## BaRh2Zn3 (P6/mmm, no. 191)
r2SCAN meta-GGA results
EFG tensor eigenvalue V_zz for Zn: 7.89 ×10²¹ V/m²
asymmetry parameter η of the Zn EFG tensor: 0.06
unsigned quadrupole coupling constant (QCC) of Zn: 23.3 MHz
highest Zn NQR frequency: 6.97 MHz

## PdF5 (C2/c, no. 15)
r2SCAN+rVV10 results
magnetic moment at the Pd site: 0.32 Bohr magnetons

## Mg6S3OSe2 (P1)
mBJ results
effective mass of electrons: 0.34 m0

## Y3RhPd2InSn2 (Amm2)
r2SCAN meta-GGA results
unscreened Drude ħω_p: 3.47 eV
smallest principal value of unscreened ħω_p: 2.51 eV
energy of the lowest plasmon mode: 13.81 eV
solar absorptivity of the opaque material: 50 %
visible light transmittance of a 10 nm film: 25 %
hyperbolic bandwidth: 0.00 eV

## KCl (P63/mmc, no. 194), temperature: 300
Boltzmann equation in PET-MAD, on a structure that the potential relaxed and DFT didn't results
MLIP-BTE fraction of phonon thermal conductivity arising from intermode tunneling at room temperature: 6.66 %
4ph share of the total scattering rate of heat-carrying phonons at room temperature (phonon BTE with an ML potential): 23.9 %
phonon mean-free-path at a normalised accumulated thermal conductivity of 0.5 at room temperature (Peierls–Boltzmann equation, ML interatomic potential): 7.8 nm
300 K lattice thermal conductivity (LTC) along a from the Peierls–Boltzmann equation using a machine-learned potential: 2.38 W/(m·K)
phononic thermal conductivity κ_ph parallel to the crystallographic b axis at room temperature from the BTE with a machine learning potential (MLP): 2.38 W/(m·K)
lattice thermal conductivity along the c axis at room temperature (BTE, MLIP): 3.20 W/(m·K)
observed: KCl (rocksalt, Fm-3m): thermal conductivity 6.7 W/(m K) (300 K); KCl (sylvite, Fm-3m): thermal conductivity 6.7 W/(m K) (298 K)

## KCaI3 (R3c)
r2SCAN meta-GGA results
mean atomic volume: 44.1 Å³/atom

## (311)-oriented RhIn2 surface (Fm-3m, no. 225), 11.4 Å thick
mBEEF results
remark: doubtful
density of states within about 0.2 eV of the Fermi energy: 0.542 states/eV per atom

## C26H32Cl2MnN4O2 (P-1, no. 2)
r2SCAN+rVV10 shifted to the HSE06 gap results
lowest photon energy with direct absorption coefficient α_dir ≥ 1 μm⁻¹: 4.04 eV
computed absorption edge offset above E_g: 0.11 eV
lowest photon energy with direct absorption coefficient α_dir ≥ 10 μm⁻¹: 5.02 eV
direct absorption coefficient at 589 nm: 0.00 per μm
photovoltaic efficiency limit of a 0.5 μm film from direct optical transitions: 0.0 %

## MgZr3Rh4 (R-3m, no. 166)
r2SCAN meta-GGA results
optical dielectric constant (real part, 633 nm): 2.9
imaginary part of the dielectric function at 633 nm: 12

## LuV0.75P0.25O4 (I41/amd, no. 141), configurationally random alloy
HSE06 hybrid DFT results
computed band-gap energy (incl. SOC): 4.61 eV
computed bowing parameter b of the energy gap: 4.02 eV

## Mg2Ga6Ge (Immm, no. 71)
r2SCAN meta-GGA results
mean atomic volume: 18.3 Å³/atom

## Au7Zn2Ga2 (Imm2, no. 44)
r2SCAN meta-GGA results
reflectivity for light of wavelength 450 nm: 69 %
reflectivity for light of wavelength 550 nm: 71 %
reflectivity for light of wavelength 633 nm: 76 %
reflectivity for light of wavelength 650 nm: 77 %